{"compound": "trigonal CoAu2Ga2", "space_group": "P3m1, trigonal", "method": "PET-OMat-S (machine-learned potential)", "conventional cell volume [Å³]": 85.72, "number of formula units Z": 1, "volume per atom [Å³]": 17.14}
{"compound": "Ti5Ru6Sb3", "space_group": "R3m", "method": "r²SCAN", "conventional cell volume (hexagonal axes) [Å³]": 699.3, "number of atoms in the cell": 42}
{"compound": "tetragonal SnGeSeTe", "space_group": "P4/mmm, tetragonal", "method": "PET-OMAD-S (machine-learned potential)", "conventional cell volume [Å³]": 105.8, "number of formula units Z": 1}
{"compound": "orthorhombic ZrPdGe", "space_group": "Pnma, orthorhombic", "method": "PBEsol", "conventional cell volume [Å³]": 200.8, "number of atoms in the cell": 12}
{"compound": "rhombohedral K4Ce3PuSe8", "space_group": "R-3m, rhombohedral", "method": "r2SCAN+rVV10", "conventional cell volume (hexagonal axes, Z = 3) [Å³]": 1480}
{"compound": "cubic SnO", "space_group": "Fm-3m, cubic", "method": "SevenNet-0 (machine-learned potential)", "conventional cell volume [Å³]": 133.3, "number of atoms in the cell": 8}
{"compound": "Nd2Cu2Cd", "space_group": "Cmmm", "method": "PBEsol", "conventional cell volume (Z = 2) [Å³]": 220.2}
{"compound": "rhombohedral TlSeO4", "space_group": "R32, rhombohedral", "method": "HSE06", "conventional cell volume (hexagonal axes, Z = 6) [Å³]": 620.6, "volume per atom [Å³]": 17.24}
{"compound": "cubic CsPbMoF6", "space_group": "F-43m, cubic", "method": "r2SCAN+U", "conventional cell volume (36 atoms) [Å³]": 736.6}
{"compound": "Mg2Zn6SeSTe6", "space_group": "Cm", "method": "N12", "conventional cell volume [Å³]": 868.9, "number of formula units Z": 2, "volume per atom [Å³]": 27.15}
{"compound": "rhombohedral Y3CuAs2O2", "space_group": "R3m, rhombohedral", "method": "r2SCAN+rVV10", "conventional cell volume (hexagonal axes, 24 atoms) [Å³]": 434.2}
{"compound": "tetragonal Mo2PtCu", "space_group": "P4mm, tetragonal", "method": "r²SCAN", "conventional cell volume (Z = 1) [Å³]": 58.70}
{"compound": "fcc Pt", "method": "WC", "conventional cell volume (4 atoms) [Å³]": 60.59, "volume per atom [Å³]": 15.15}
{"compound": "monoclinic Y(OH)2Cl", "space_group": "P21/m, monoclinic", "method": "r2SCAN+rVV10", "conventional cell volume (12 atoms) [Å³]": 139.7}
{"compound": "rhombohedral NbW2C2", "space_group": "R-3m, rhombohedral", "method": "PET-OMAD-S (machine-learned potential)", "conventional cell volume (hexagonal axes, Z = 3) [Å³]": 177.0}
{"compound": "hexagonal WS2", "space_group": "P-6m2, hexagonal", "method": "r2SCAN+D3(BJ)", "conventional cell volume [Å³]": 166.4, "number of formula units Z": 3}
{"compound": "LaPtZn2Al", "space_group": "Imm2", "method": "r²SCAN", "conventional cell volume [Å³]": 196.2, "number of formula units Z": 2}
{"compound": "Be6S5O", "space_group": "P31m", "method": "PBEsol", "conventional cell volume (Z = 1) [Å³]": 152.9, "volume per atom [Å³]": 12.74}
{"compound": "TiRe2C2", "space_group": "R-3m", "method": "r²SCAN", "conventional cell volume (hexagonal axes, 15 atoms) [Å³]": 166.1}
{"compound": "monoclinic Li9Fe6V(PO4)8", "space_group": "Pm, monoclinic", "method": "r2SCAN+U", "conventional cell volume [Å³]": 574.6, "number of formula units Z": 1, "volume per atom [Å³]": 10.26}
{"compound": "monoclinic V5Mo", "space_group": "C2/m, monoclinic", "method": "HISS", "remark": "doubtful: it relaxed to a cell whose proportions differ from the given one's by over 8%", "conventional cell volume (Z = 2) [Å³]": 160.2}
{"compound": "trigonal NaPbIrH6", "space_group": "P3m1, trigonal", "method": "TM", "conventional cell volume [Å³]": 98.71, "number of atoms in the cell": 9}
{"compound": "PbSn3S4", "space_group": "Cmmm", "method": "SOGGA11", "conventional cell volume (Z = 2) [Å³]": 379.8}
{"compound": "tetragonal BeZn3Se4", "space_group": "P-4m2, tetragonal", "method": "PBEsol", "conventional cell volume (8 atoms) [Å³]": 167.3}
{"compound": "rhombohedral MgGe2", "space_group": "R-3m, rhombohedral", "method": "HSE06", "conventional cell volume (hexagonal axes, 9 atoms) [Å³]": 188.2}
{"compound": "monoclinic Cu2HgSnTe2Se2", "space_group": "C2, monoclinic", "method": "r2SCAN+rVV10", "conventional cell volume (16 atoms) [Å³]": 431.0}
{"compound": "cubic Sc4CuRu3", "space_group": "Im-3m, cubic", "method": "PET-OMAD-S (machine-learned potential)", "conventional cell volume (Z = 2) [Å³]": 255.5, "volume per atom [Å³]": 15.97}
{"compound": "Fr2LiInCl6", "space_group": "Fm-3m", "method": "HSEsol", "conventional cell volume [Å³]": 1092, "number of formula units Z": 4}
{"compound": "SrLa5Cd2", "space_group": "P4/mmm", "method": "r²SCAN", "conventional cell volume [Å³]": 275.7, "number of atoms in the cell": 8}
{"compound": "triclinic In8(AsClF5)(AsF6)7", "space_group": "P1, triclinic", "method": "r²SCAN", "conventional cell volume (64 atoms) [Å³]": 992.6, "volume per atom [Å³]": 15.51}
{"compound": "trigonal Eu5Nb4O15", "space_group": "P-3m1, trigonal", "method": "PBE+U", "conventional cell volume (Z = 1) [Å³]": 331.9}
{"compound": "monoclinic Na3Li2InO4", "space_group": "C2, monoclinic", "method": "HSE06", "conventional cell volume (20 atoms) [Å³]": 283.1}